First-principles data

[rSCAN] tetragonal Cs₃TaS₄ (cesium tantalum sulfide) (space group I-42m): volume of the conventional unit cell (16 atoms) = 732.2 Å³, volume per atom = 45.76 Å³